DFT results

orthorhombic V1 W1 [Cmme] / PBEsol / lowest optical phonon at the zone centre (negative if imaginary) 105.3 cm⁻¹ / mean linear thermal expansion coefficient at 300 K 5.646 10⁻⁶/K / mean Grüneisen parameter at 300 K 1.607 / heat capacity at constant pressure at 300 K 47.56 J/(mol K) / entropy at 298.15 K 58.04 J/(mol K)